Task: estimate the the Boltzmann equation for a metal (r²SCAN, scaled by Ziman's formula, with PBEsol's spin-orbit correction) result for OSc3Tl (Pm-3m).
Answer: r2SCAN Ziman electron-phonon resistivity at 77 K, SOC-corrected where applicable 3.75 micro-ohm cm